DFT (r2SCAN) gives Hg2ZnCd3S2Se4 (P1) a cell volume V of 321.0 Å³, a number of formula units Z of 1 and a volume per atom of 26.75 Å³.